PET-OMAD, anharmonic (SCPH), on a structure that the potential relaxed and DFT didn't run on Li2CuSi2 [I41/amd], temperature: 300 finished: lowest static frequency in the superlattice at 300 K by SCPH in a learned potential = 43 cm⁻¹, static frequency of the softest mode that doubles the cell at 300 K by SCPH in a learned potential = 80 cm⁻¹, anharmonicity σ, with zero-point motion, at 300 K by SCPH in a learned potential = 0.24, vibrational free energy at 300 K by SCPH in a learned potential = 23.5 meV per atom, temperature from which it is stable by SCPH in a learned potential = 0.0 K